Computed values

[r2SCAN] Mo2CoRh (Pmmm, orthorhombic): real part of the relative permittivity at 633 nm = -5.8, absorptive part ε2 of the complex permittivity for 633 nm light = 40
[r2SCAN] La2NiGa (P2_1/m, monoclinic): real part of the relative permittivity at 633 nm = -2.0, absorptive part ε2 of the complex permittivity for 633 nm light = 18
[r2SCAN] NbIr2Zn (I4/mmm, tetragonal): real part of the relative permittivity at 633 nm = 15, absorptive part ε2 of the complex permittivity for 633 nm light = 27
[r2SCAN] Sr2Ru5Ga9 (I4/mmm): real part of the relative permittivity at 633 nm = 7.5, absorptive part ε2 of the complex permittivity for 633 nm light = 21
[r2SCAN] TaZn2Ga4 (I4/mmm): real part of the relative permittivity at 633 nm = 1.9, absorptive part ε2 of the complex permittivity for 633 nm light = 10
[r2SCAN] Ta2Mo3 (R-3m, rhombohedral): real part of the relative permittivity at 633 nm = 0.93, absorptive part ε2 of the complex permittivity for 633 nm light = 26
[r2SCAN] Th2Pd (I4/mcm, tetragonal): real part of the relative permittivity at 633 nm = -17, absorptive part ε2 of the complex permittivity for 633 nm light = 29
[r2SCAN] Ag2ZnIn2 (C2/c): real part of the relative permittivity at 633 nm = -28, absorptive part ε2 of the complex permittivity for 633 nm light = 20
[r²SCAN+rVV10] LaSnBi (Cmcm): real part of the relative permittivity at 633 nm = 0.99, absorptive part ε2 of the complex permittivity for 633 nm light = 13
[r2SCAN] Y3Ga2Si3 (Cmcm, orthorhombic): real part of the relative permittivity at 633 nm = 1.9, absorptive part ε2 of the complex permittivity for 633 nm light = 18
[r2SCAN] SrAgZnGe2 (I-4m2, tetragonal): real part of the relative permittivity at 633 nm = 2.8, absorptive part ε2 of the complex permittivity for 633 nm light = 15
[r2SCAN] Yb5Ag3 (I4/mcm, tetragonal): real part of the relative permittivity at 633 nm = -11, absorptive part ε2 of the complex permittivity for 633 nm light = 14